Computed values

[r2SCAN meta-GGA] BiGa3Pd4Sr2 in P-4m2, #115 (remark: metallic, and in good metals electrons carry most of the heat): ratio of bulk to shear moduli (K/G) = 3.97, longitudinal elastic wave velocity (v_l) = 3.73 km s⁻¹, S-wave velocity V_S = 1.62 km s⁻¹, mean sound velocity v_m = 1.83 km s⁻¹, T_Debye = 197 K, amorphous limit of the lattice thermal conductivity = 0.51 W/m-K
[r2SCAN meta-GGA] Sn7Mn4Tm4 in I4/mmm, #139 (remark: metallic, and in good metals electrons carry most of the heat): ratio of bulk to shear moduli (K/G) = 1.48, longitudinal elastic wave velocity (v_l) = 3.95 km s⁻¹, S-wave velocity V_S = 2.35 km s⁻¹, mean sound velocity v_m = 2.60 km s⁻¹, T_Debye = 276 K, amorphous limit of the lattice thermal conductivity = 0.61 W/m-K
[r2SCAN meta-GGA] In3FeSc4 in P4/mmm, #123 (remark: metallic, and in good metals electrons carry most of the heat): ratio of bulk to shear moduli (K/G) = 2.26, longitudinal elastic wave velocity (v_l) = 4.52 km s⁻¹, S-wave velocity V_S = 2.39 km s⁻¹, mean sound velocity v_m = 2.67 km s⁻¹, T_Debye = 289 K, amorphous limit of the lattice thermal conductivity = 0.68 W/m-K
[r2SCAN meta-GGA] RhOF in P21, #4: ratio of bulk to shear moduli (K/G) = 2.54, longitudinal elastic wave velocity (v_l) = 5.77 km s⁻¹, S-wave velocity V_S = 2.93 km s⁻¹, mean sound velocity v_m = 3.28 km s⁻¹, T_Debye = 432 K, amorphous limit of the lattice thermal conductivity = 1.3 W/m-K